Simulation summary

| Formula | Symmetry | Functional | Result |
|---|---|---|---|
| rock-salt barium monosulfide | Fm-3m | PBEsol | unit cell volume (Z = 4) 253.7 Å³ |
| RhNiBaP<sub>2</sub> | I-4m2 | r²SCAN | volume of the unit cell (Z = 2) 192.9 Å³ |
| Ir<sub>3</sub>V | Pm-3m | r²SCAN | conventional cell volume (Z = 1) 55.28 Å³ |
| PdCaTe | P6<sub>3</sub>mc | r²SCAN | conventional cell volume (6 atoms) 144.6 Å³; volume per atom 24.10 Å³ |
| barium hexafluorostannate (BaSnF6) | Fm-3m | PBEsol+D3 | conventional cell volume 754.3 Å³; number of formula units Z 4 |
| CuAu-ordered GaAlN2 | P-4m2 | LDA | unit cell volume 42.74 Å³; number of formula units Z 1 |
| ordered CuGaSe<sub>1.5</sub>Te<sub>0.5</sub> | C2 | r²SCAN | cell volume V 370.1 Å³; number of atoms in the cell 16 |
| Bi<sub>2</sub>Sr<sub>4</sub>O | I4/mmm | r²SCAN | unit cell volume 443.1 Å³; number of atoms in the cell 14; volume per atom 31.65 Å³ |